Computed values

* rhombohedral GaAlO3 (R32, no. 155): r2SCAN (remark: signs depend on the cell's orientation) electronic EO coefficient r11^el 0.13 pm/V, electronic EO coefficient r41^el 0.00 pm/V
* monoclinic Ir2GaGe (P21/c, no. 14), 2 + 2 superlattice: r2SCAN volumetric mass density 14.55 g/cm^3, avg. NN distance r_NN 2.503 Å, a-axis lattice constant 6.107 Å, lattice parameter b 6.676 Å, unit-cell edge length c 5.899 Å, β (conventional cell) 90.02 degrees
* tetragonal Sr2ScRh4As3 (P-4m2, no. 115): r2SCAN occupation n_3d per Sc atom 1.8, scandium 3d band centre (filled states only, Fermi level at zero) -2.52 eV, occupation n_4d per Rh atom 8.5, rhodium 4d band centre (filled states only, Fermi level at zero) -2.68 eV, occupation n_4s per As atom 1.6, arsenic 4s band centre (filled states only, Fermi level at zero) -11.86 eV
* monoclinic La6Cr6O17 (C2, no. 5): r²SCAN+U ΔE_f -3.12 eV/atom
* monoclinic K4ZnSe3 (P21/m, no. 11): r²SCAN+rVV10 V/N 32.9 Å³ per atom
* monoclinic Ba9Ca17PdO27 (Cm, no. 8), no spin: r²SCAN0 calculated VBM–CBM gap 3.98 eV
* monoclinic AgMnInTe3 (Cm, no. 8): r²SCAN+rVV10 calculated smallest direct gap 0.95 eV, calculated band gap including spin-orbit coupling 0.86 eV
* orthorhombic HfSnSe3 (Pnma, no. 62): r²SCAN and r²SCAN+rVV10 ε(0) 21.0
* pyrochlore yttrium hafnate (Fd-3m, no. 227): perturbation theory (r²SCAN) high-frequency dielectric constant ε_∞ used in the AMSET calculation 4.2
* orthorhombic AgBiPtS3 (P212121, no. 19): r2SCAN elastic modulus c44 14.9 GPa, elastic modulus c55 20.5 GPa, elastic modulus c66 25.7 GPa
* Al2PSb (Pmc21), +2.4% uniaxial strain along [001], other dimensions held: PBEsol (remark: doubtful) ε(0) 12.6
* CsAu(110) on a ZrS3(001) substrate: r²SCAN+rVV10 with HSE06 band edges valence band discontinuity ΔE_v (positive if higher in CsAu) 2.33 eV, conduction band discontinuity ΔE_c (positive if higher in CsAu) 1.44 eV
* HfSiO4–Ir3Ta interface: r2SCAN (remark: a learned potential made the glass; this method failed a lab check: effective work function on HfO₂) effective work function of the metal on the dielectric 4.753 eV
* cubic HfMoMn4 (F-43m, no. 216): r2SCAN absorption cross section per particle volume (C_abs/V) for a small sphere immersed in water, 400 to 700 nm 11 μm²/μm³, absorption cross section per particle volume (C_abs/V) for a small sphere immersed in water, 700 to 1350 nm 3.8 μm²/μm³
* orthorhombic Zn2InGa4 (Immm, no. 71): r2SCAN ⟨q_Bader⟩(Zn) 0.06 e, ⟨q_Bader⟩(In) 0.32 e, ⟨q_Bader⟩(Ga) -0.11 e
* trigonal KTl3Zn2F8 (P-3m1, no. 164): r2SCAN effective hole mass parallel to the ab plane 14 m_0, hole mass parallel to the c-axis 33 m_0
* amorphous SiO2, Nb on Si's site, mean over sites: HSE06 (remark: this method missed its lab check; a learned potential made the glass; HSE06 spreads holes too much in silica; often inside a band) vertical (Franck–Condon) 0 → -1 transition level above the VBM 7.76 eV, 0 → -1 charge transition level below the conduction band bottom, atoms fixed in the relaxed structure of charge state 0 -0.27 eV
* orthorhombic Y2Fe3RuGe4 (C222, no. 21): MACE-MPA-0 (machine-learned potential) ΔE_f -0.50 eV/atom
* monoclinic Rb2NpBr4Cl2 (C2/m, no. 12): r²SCAN+rVV10 shortest Np–Cl bond length 2.57 Å, shortest Np–Br bond length 2.77 Å, shortest Rb–Cl bond length 3.33 Å
* tetragonal RbMgTlF4 (I4mm, no. 107): mBEEF calculated lowest direct bandgap 4.803 eV
* monoclinic PbCo(SeO4)2 (C2/m, no. 12): HSE06 calculated VBM–CBM gap 4.32 eV
* tetragonal LaCu2SiAs (I4mm, no. 107): r2SCAN density of states within about 0.2 eV of the Fermi energy 0.258 states/eV per atom, ħω_p (directional average) 3.033 eV, unscreened plasma energy in the basal plane 3.289 eV, ħω_p,c 2.442 eV, orientationally averaged ρλ figure of merit 31.94 10⁻¹⁶ Ω m², in-plane ρλ product 27.97 10⁻¹⁶ Ω m²
* tetragonal Hf2MoTl (P4/mmm, no. 123), (001) face: r2SCAN (remark: on the Hf side of (001), with the saddle 0.27 eV below the gas) kinetic barrier to dissociative adsorption of NH3 gas with the r2SCAN meta-GGA 0.00 eV
* trigonal CrTiBr6 (P-31c, no. 163): the RPA on the spins' coupling (on r²SCAN+U's orbitals) (remark: too small to rank the orders) energy of antiparallel relative to parallel spins in the random phase approximation -3 meV per magnetic atom